DFT results

Bi2Sn3Se6 (space group R-3m); r2SCAN+rVV10; net magnetic moment: 0.00 μB/formula unit
FePtRh (space group I4mm); LDA (remark: not the ground state); net magnetic moment: 2.54 μB/formula unit